Simulation summary

With r²SCAN, we obtain for cubic YScRhZn (F-43m) an ε1 at 633 nm of 0.04 and an imaginary part of the dielectric constant at a wavelength of 633 nm of 8.2.
With r²SCAN, we obtain for NbV2Co9 (P4/mmm) an ε1 at 633 nm of 0.49 and an imaginary part of the dielectric constant at a wavelength of 633 nm of 50.